Calculated properties

Crystal & Symmetry & System & Method & Workfunction [eV] & observed \\
\hline
YMoC2 (0 0 1) & Pnma & C termination above Mo & r2SCAN & 4.43 & - \\
Ba2PtSb2 & C2/m & (112) surface & PBEsol & 3.58 & - \\
RuRhPtAl3 (0 1 0) & Amm2 & 6.2 Å thick film & LDA & 4.91 & - \\
TaCo2Al (1 1 0) & Fm-3m & 8.3 Å thick film & LDA & 4.88 & - \\
Ti2Al (10-12) & P6_3/mmc & - & r2SCAN & 3.97 & - \\
W4Tc (3 2 1) & I4/m & - & r2SCAN & 4.26 & - \\
MnAl (1 1 0) & Pm-3m & 18.5 Å thick film & r2SCAN+rVV10 & 4.50 & - \\
Zr5GaSn3 & P63/mcm & (0001) surface & r2SCAN & 3.49 & - \\
Ti6SiN4 (1 3 0) & Cmcm & a half layer of Si termination above Ti & r2SCAN & 3.51 & - \\
Hf2NbTe6 & C2/m & sheet, 1 layer & HISS & 4.84 & - \\
Ti4Fe5Al (0 0 1) & P4/mmm & Fe termination above Ti & r2SCAN & 3.84 & - \\
LaP2 (0 1 0) & Cc & P termination above La & r2SCAN & 3.54 & - \\
EuBi2S4 (0 0 1) & Pnma & S termination above S and Eu & r2SCAN & 4.26 & - \\
Ti3B4 (0 1 1) & Immm & a half layer of Ti termination above Ti and B & r2SCAN & 3.50 & - \\
Sc4GeTe3 & C2/m & (101) surface & r2SCAN & 3.47 & - \\
Ni4S & - & slab cut parallel to the (001) plane, around 10 Å in thickness & r2SCAN & 4.44 & - \\
Ag2SnSe3 & - & slab cut parallel to the (010) plane, thickness ≈ 13 Å, indexed as {110} in the underlying cubic cell, S substituted for the outermost Se & r2SCAN & 5.19 & - \\
TmNiSn (2 0 1) & Pnma & spin-paired calculation & r2SCAN+rVV10 & 3.79 & - \\
LaNi3Cu2 & P6/mmm & (21-30) surface, no spin & PBEsol & 3.65 & - \\
Pd2Se (3 0 1) & Pnma & - & r2SCAN & 5.09 & - \\
CsTh2Te3 (01-12) & P-3m1 & - & PBEsol & 2.76 & - \\
tetragonal BaNi2P4 (1 0 1) & - & a half layer of Ba termination above NiP & r2SCAN & 2.62 & - \\
NiAuSnBi (11-20) & P3m1 & 6.3 Å thick film & r2SCAN & 4.49 & - \\
HgBi2 & P-3m1 & (10-11) surface, 9.4 Å film & r2SCAN+D4 & 4.04 & - \\
ScAu5 & - & slab cut parallel to the (010) plane, roughly 8 Å in thickness, outermost Au sites occupied by Cu & PBEsol & 3.71 & - \\
ScIrGe (20-21) & P-62m & - & r2SCAN & 4.16 & - \\
Bi2SbTe3 & P-3m1 & (0001) surface & r2SCAN+rVV10 & 4.51 & - \\
TiFe2Ga & Fm-3m & (110) surface, 6.1 Å film & r2SCAN & 4.43 & - \\
La4Co3MnO12 (0 0 1) & P-1 & 2 O termination above CoMn & r2SCAN & 5.45 & - \\
V4InC2Sb (11-20) & P-6m2 & 6.1 Å thick film & r2SCAN+SOC & 4.12 & - \\
hcp Pd (10-11) & P6_3/mmc & - & r2SCAN & 5.10 & Pd (Fm-3m): work function = 5.12 eV (given as chemical potential of solid metal) \\
Fe7Ni5 (0 6 1) & Cmmm & - & r2SCAN & 4.90 & - \\